Bi3Se4Br (C2/m, monoclinic), temperature: 300 K; r²SCAN+rVV10; median speed (heat carriers along the worst direction): 1.0 km/s; median lifetime (heat carriers along the worst direction): 24 ps
LuAuO2 (P63/mmc); N12; lowest optical phonon at the zone centre (negative if imaginary): 13.44 cm⁻¹
germanium-arsenic-tellurium-selenium glass (10 at.% Ge, 19 at.% As, 21 at.% Te and 50 at.% Se); r2SCAN (remark: a learned potential made the glass); static dielectric constant: 13.163
tetragonal scheelite BVO, native vanadium interstitial; r²SCAN with HSE06 band edges (remark: further charges may be stable); zero phonon line (electron capture at charge +5): 1.87 eV; relaxation energy (electron capture at charge +5): 0.59 eV; mean phonon energy (electron capture at charge +5): 58 meV; emission peak if radiative (electron capture at charge +5): 1.28 eV; emission width at 300 K (electron capture at charge +5): 0.49 eV